First-principles data

Ba8Rh2Pt (C2/m) was studied in r2SCAN+rVV10, where its average Bader volume per Ba atom equals 47.5 Å^3, its average Bader volume per Rh atom equals 42.0 Å^3 and its average Bader volume per Pt atom equals 45.4 Å^3.